First-principles data

Q: What does r2SCAN give for PaNp2S3 (C2/m)?
A: The energy above the hull (EAH) is 3 meV per atom, the E_coh is 5.96 eV per atom, the electronic DOS g(E_F) is 0.74 per eV per atom, the unenhanced Sommerfeld coefficient γ is 10.50 mJ/(mol K²), the volumetric mass density is 10.19 g/cm3 and the formation energy with SOC is -1.910 eV per atom.

Task: estimate the PBEsol+DMFT result for VSn₄ (I-42m, No. 121) (+2% uniaxial strain along [100]).
Answer: electronic specific heat coefficient 15.195 mJ/(mol K²)